Simulation summary

With r²SCAN+rVV10, we obtain for barium zinc phosphide (Ba<sub>2</sub>Zn<sub>2</sub>P<sub>3</sub>) (C2/m, no. 12) a number of electrons in occupied 5p states per Ba atom of 6.0, a band center ε_5p − E<sub>VBM</sub> of occupied Ba states of -13.58 eV, a number of electrons in occupied 3d states per Zn atom of 10, a band center ε_3d − E<sub>VBM</sub> of occupied Zn states of -7.50 eV, a number of electrons in occupied 3p states per P atom of 4.7 and a band center ε_3p − E<sub>VBM</sub> of occupied P states of -2.70 eV. Calculations on hafnium titanium nitride (HfTiN<sub>2</sub>) (I4<sub>1</sub>/amd, no. 141) with r²SCAN yield a number of electrons in occupied 5d states per Hf atom of 2.3, a centroid of the occupied Hf 5d PDOS (E<sub>F</sub> = 0) of -5.12 eV, a number of electrons in occupied 3d states per Ti atom of 2.5, a centroid of the occupied Ti 3d PDOS (E<sub>F</sub> = 0) of -3.53 eV, a number of electrons in occupied 2p states per N atom of 4.2 and a centroid of the occupied N 2p PDOS (E<sub>F</sub> = 0) of -5.64 eV. Calculations on Ti<sub>2</sub>TlC MAX phase with r²SCAN yield a number of electrons in occupied 3d states per Ti atom of 2.8, a centroid of the occupied Ti 3d PDOS (E<sub>F</sub> = 0) of -2.23 eV, a number of electrons in occupied 6s states per Tl atom of 1.3, a centroid of the occupied Tl 6s PDOS (E<sub>F</sub> = 0) of -6.54 eV, a number of electrons in occupied 6p states per Tl atom of 2.2 and a number of electrons in occupied 2p states per C atom of 3.4. Calculations on Pd<sub>12</sub>SiBi<sub>3</sub> (P4/mmm, no. 123) with r²SCAN yield a number of electrons in occupied 4d states per Pd atom of 9.3, a centroid of the occupied Pd 4d PDOS (E<sub>F</sub> = 0) of -3.04 eV, a number of electrons in occupied 3p states per Si atom of 2.5, a centroid of the occupied Si 3p PDOS (E<sub>F</sub> = 0) of -4.88 eV, a number of electrons in occupied 6s states per Bi atom of 1.7 and a centroid of the occupied Bi 6s PDOS (E<sub>F</sub> = 0) of -11.50 eV. Calculations on magnesium zinc chloride (MgZn<sub>2</sub>Cl<sub>6</sub>) (Ibam, no. 72) with r²SCAN+rVV10 yield a number of electrons in occupied 3d states per Zn atom of 10, a band center ε_3d − E<sub>VBM</sub> of occupied Zn states of -4.75 eV, a number of electrons in occupied 3p states per Cl atom of 5.7 and a band center ε_3p − E<sub>VBM</sub> of occupied Cl states of -1.30 eV. With r²SCAN, we obtain for Zr<sub>2</sub>Ag<sub>3</sub> intermetallic (P4/nmm, no. 129) a number of electrons in occupied 4d states per Zr atom of 3.1, a centroid of the occupied Zr 4d PDOS (E<sub>F</sub> = 0) of -1.83 eV, a number of electrons in occupied 4d states per Ag atom of 9.7 and a centroid of the occupied Ag 4d PDOS (E<sub>F</sub> = 0) of -5.43 eV. Calculations on La<sub>2</sub>Mg<sub>4</sub>RuCu intermetallic (Amm2, no. 38) with r²SCAN yield a number of electrons in occupied 5d states per La atom of 2.8, a centroid of the occupied La 5d PDOS (E<sub>F</sub> = 0) of -1.71 eV, a number of electrons in occupied 4f states per La atom of 0.2, a centroid of the occupied La 4f PDOS (E<sub>F</sub> = 0) of -1.34 eV, a number of electrons in occupied 4d states per Ru atom of 7.8 and a centroid of the occupied Ru 4d PDOS (E<sub>F</sub> = 0) of -1.83 eV. Calculations on Ba<sub>5</sub>Au<sub>4</sub>In intermetallic (P4/mmm, no. 123) with r²SCAN yield a number of electrons in occupied 5p states per In atom of 2.8 and a centroid of the occupied In 5p PDOS (E<sub>F</sub> = 0) of -0.93 eV. Calculations on Li<sub>3</sub>AlGeO<sub>5</sub> (Pna2<sub>1</sub>, no. 33) with r²SCAN yield a number of electrons in occupied 2p states per O atom of 5.2 and a band center ε_2p − E<sub>VBM</sub> of occupied O states of -1.94 eV. Calculations on barium silver indium germanide (BaAgIn<sub>2</sub>Ge) (I4mm, no. 107) with r²SCAN yield a number of electrons in occupied 5p states per In atom of 2.2, a centroid of the occupied In 5p PDOS (E<sub>F</sub> = 0) of -3.20 eV, a number of electrons in occupied 4s states per Ge atom of 1.5, a centroid of the occupied Ge 4s PDOS (E<sub>F</sub> = 0) of -8.35 eV, a number of electrons in occupied 4p states per Ge atom of 3.2 and a centroid of the occupied Ge 4p PDOS (E<sub>F</sub> = 0) of -2.58 eV. Calculations on CsUO<sub>3</sub>Br (P2<sub>1</sub>/m, no. 11) with r²SCAN+rVV10 yield a number of electrons in occupied 2p states per O atom of 4.4, a band center ε_2p − E<sub>VBM</sub> of occupied O states of -2.55 eV, a number of electrons in occupied 4p states per Br atom of 5.4 and a band center ε_4p − E<sub>VBM</sub> of occupied Br states of -1.15 eV. Calculations on PtGaAl<sub>4</sub> intermetallic (I4<sub>1</sub>/amd, no. 141) with r²SCAN yield a number of electrons in occupied 3p states per Al atom of 2.0 and a centroid of the occupied Al 3p PDOS (E<sub>F</sub> = 0) of -4.06 eV. With r²SCAN, we obtain for PdCu<sub>5</sub>Au<sub>6</sub> intermetallic (Immm, no. 71) a number of electrons in occupied 4d states per Pd atom of 9.5, a centroid of the occupied Pd 4d PDOS (E<sub>F</sub> = 0) of -2.45 eV, a number of electrons in occupied 3d states per Cu atom of 9.8, a centroid of the occupied Cu 3d PDOS (E<sub>F</sub> = 0) of -2.44 eV, a number of electrons in occupied 5d states per Au atom of 9.7 and a centroid of the occupied Au 5d PDOS (E<sub>F</sub> = 0) of -4.73 eV. With r²SCAN, we obtain for CuTh<sub>2</sub>(PO<sub>4</sub>)<sub>3</sub> (C2/c, no. 15) a number of electrons in occupied 3d states per Cu atom of 9.7, a band center ε_3d − E<sub>VBM</sub> of occupied Cu states of -0.69 eV, a number of electrons in occupied 6d states per Th atom of 1.3, a band center ε_6d − E<sub>VBM</sub> of occupied Th states of -5.82 eV, a number of electrons in occupied 5f states per Th atom of 0.6 and a band center ε_5f − E<sub>VBM</sub> of occupied Th states of -4.42 eV. With r²SCAN+rVV10, we obtain for lanthanum rhodium selenide (La<sub>6</sub>RhSe<sub>5</sub>) (C2/m, no. 12) a number of electrons in occupied 5d states per La atom of 2.1, a centroid of the occupied La 5d PDOS (E<sub>F</sub> = 0) of -2.86 eV, a number of electrons in occupied 4f states per La atom of 0.2, a centroid of the occupied La 4f PDOS (E<sub>F</sub> = 0) of -2.41 eV, a number of electrons in occupied 4d states per Rh atom of 8.3 and a centroid of the occupied Rh 4d PDOS (E<sub>F</sub> = 0) of -2.50 eV. Calculations on lanthanum cobalt gallium germanide (La<sub>3</sub>CoGa<sub>3</sub>Ge<sub>2</sub>) (P-62m, no. 189) with r²SCAN yield a number of electrons in occupied 5d states per La atom of 2.2, a centroid of the occupied La 5d PDOS (E<sub>F</sub> = 0) of -2.40 eV, a number of electrons in occupied 4f states per La atom of 0.2, a centroid of the occupied La 4f PDOS (E<sub>F</sub> = 0) of -1.57 eV, a number of electrons in occupied 3d states per Co atom of 7.8 and a centroid of the occupied Co 3d PDOS (E<sub>F</sub> = 0) of -1.54 eV.